First-principles data

When BaSrSeS (R3m) is calculated with r2SCAN and r2SCAN+rVV10, the static relative permittivity is 11.3.
When MnFe2Sb2(PO4)6 (R-3) is calculated with r2SCAN+U and HSE06, the static relative permittivity is 8.3.
When magnesium rhodium fluoride (MgRhF<sub>6</sub>) (P312) is calculated with r2SCAN and HSE06, the static relative permittivity is 5.5.
As measured, Nb2O5 (amorphous) has a static permittivity of 40. When R-Nb<sub>2</sub>O<sub>5</sub> (C2/m) is calculated with GGA-PBEsol, the static relative permittivity is 24.7.
We ran GGA-PBEsol on NaSr<sub>2</sub>AcTe<sub>2</sub>Se<sub>2</sub> (P2/m) (+2% [010] uniaxial strain) (remark: doubtful) and found that its static relative permittivity is 15.1.
We ran r²SCAN on In2BP3O12 (P63/m) and found that its static relative permittivity is 6.2.
In experiments on CaGa2O4 (phase not stated), the static permittivity is 10.6 (ceramic, at microwave frequency, sintered at 1275 C). When calcium gallium oxide (CaGa<sub>2</sub>O<sub>4</sub>) (Pna2<sub>1</sub>) is calculated with r2SCANh, the static relative permittivity is 11.2.
In experiments on CaMoO4 (I41/a), the static permittivity is 9.5 (ceramic, microwave, sintered with Y2O3-Li2O aid at 775 C). When calcium molybdenum oxide (CaMoO<sub>4</sub>) (C2/m) is calculated with HSE, the static relative permittivity is 6.8.
When scandium indium aluminum nitride (Sc<sub>2</sub>InAl<sub>3</sub>N<sub>6</sub>) (P-3m1) is calculated with GGA-PBEsol, the static relative permittivity is 29.7.
We ran r²SCAN on magnesium hafnium nitride (MgHfN<sub>2</sub>) (I4<sub>1</sub>/amd) and found that its static relative permittivity is 42.3.
When ZnGeO<sub>3</sub> ilmenite (biaxially strained by -2.4% in the (0001) plane) is calculated with GGA-PBEsol, the static relative permittivity is 13.8.
When Li<sub>3</sub>MoO<sub>3</sub>F<sub>3</sub> (R3) (biaxially strained by -1% in the (0001) plane) is calculated with r²SCAN, the static relative permittivity is 9.3.
We ran r2SCANh on magnesium zirconium oxide (Mg<sub>2</sub>ZrO<sub>4</sub>) (C2/m) and found that its static relative permittivity is 13.7.
When Sc2Se3 (P-31c) is calculated with r²SCAN, the static relative permittivity is 20.5.
When WMo<sub>2</sub>Se<sub>2</sub>S<sub>4</sub> (P3m1) is calculated with r2SCAN and r2SCAN+rVV10, the static relative permittivity is 11.4.
Experimentally, RbHSO4 (P21/c) has a static permittivity of 8 (298 K, eps22, at 100 kHz). We ran r²SCAN on RbHSO<sub>4</sub> (P2<sub>1</sub>/c) and found that its static relative permittivity is 5.5.
When bismuth selenide (BiSe<sub>2</sub>) (C2/m) is calculated with r2SCAN and r2SCAN+rVV10, the static relative permittivity is 52.1.
We ran GGA-PBEsol on barium radium selenide (BaRaSe<sub>2</sub>) (Pmmn) (superlattice, 2/2 stacking) and found that its static relative permittivity is 14.0.
We ran r²SCAN on uranium bismuth oxide (UBi<sub>2</sub>O<sub>6</sub>) (P-3m1) and found that its static relative permittivity is 48.7.
We ran r2SCAN and HSE06 on strontium ruthenium oxide (SrRuO<sub>3</sub>) (P2<sub>1</sub>/m) and found that its static relative permittivity is 12.8.
We ran r2SCAN+U and HSE06 on Ba2TaVO6 (I4/mmm) and found that its static relative permittivity is 28.8.
When Y2Ti4O11 (C2/c) is calculated with r²SCAN, the static relative permittivity is 26.2.
When yttrium titanium oxide (Y<sub>2</sub>Ti<sub>2</sub>O<sub>7</sub>) (C2/m) is calculated with r²SCAN, the static relative permittivity is 14.5.
When AuAsO<sub>2</sub> (P2<sub>1</sub>/m) (biaxially strained by +1.6% in the (001) plane) is calculated with GGA-PBEsol (remark: doubtful), the static relative permittivity is 47.8.
When Bi12ZrO20 (I23) is calculated with r2SCANh, the static relative permittivity is 58.6.
When K<sub>2</sub>ZnSb(SH)S<sub>3</sub> (P-1) is calculated with r²SCAN, the static relative permittivity is 8.2.
When barium strontium oxide (BaSrO<sub>4</sub>) (Cmmm) (biaxially strained by -1% in the (100) plane) is calculated with r2SCAN+D4, the static relative permittivity is 18.0.